| compound | space group | method | remark | result |
|---|---|---|---|---|
| AcAgOS | No. 129 | GGA-PBEsol | doubtful | mean electronic relative permittivity 6.918; long-wavelength refractive index (mean over directions) 2.630 |
| In<sub>2</sub>Ga<sub>3</sub>AsP<sub>4</sub> | No. 44 | r²SCAN | - | formation energy -0.43 eV per atom |